Calculated properties

MgZn3Se2Te2 (space group Amm2)
functional: PET-OMAD-S (machine-learned potential)
unit cell volume: 418.8 Å³
number of formula units Z: 2

BaAg2SiTe4 (space group I222)
functional: r2SCAN+rVV10
unit cell volume: 503.4 Å³
number of formula units Z: 2

PtTeI$_{2}$ (space group P2$_{1}$/m, no. 11)
functional: rVV10
unit cell volume: 264.9 Å³
number of formula units Z: 2

Ni$_{2}$Mg$_{2}$H$_{5}$ (space group P4/mmm, no. 123)
functional: r²SCAN
unit cell volume (Z = 1): 70.65 Å³
volume per atom: 7.850 Å³

WSO$_{2}$ (space group Cmmm, no. 65)
functional: HSE12s+SOC
unit cell volume (24 atoms): 427.7 Å³

Sc$_{4}$ZnCdO$_{8}$ (space group F$\bar{4}$3m, no. 216)
functional: optB88-vdW
unit cell volume: 711.5 Å³
number of formula units Z: 4

ZnMgGe (space group Pnma, no. 62)
functional: r²SCAN
unit cell volume (Z = 4): 211.4 Å³

In$_{7}$Au$_{4}$Sb (space group R3m, no. 160)
functional: GGA-PBE
unit cell volume (hexagonal axes, Z = 3): 905.5 Å³

PtCoFe (space group Imm2, no. 44)
functional: GGA-PBEsol
unit cell volume: 74.56 Å³
number of formula units Z: 2

ScNi12 (space group I4/mmm)
functional: r²SCAN
unit cell volume (Z = 2): 298.7 Å³

GeSi3C3Sn (space group Amm2)
functional: BEEF-vdW
unit cell volume (16 atoms): 229.5 Å³

Ni3TeO6 (space group R3)
functional: r²SCAN
unit cell volume (hexagonal axes, 30 atoms): 310.2 Å³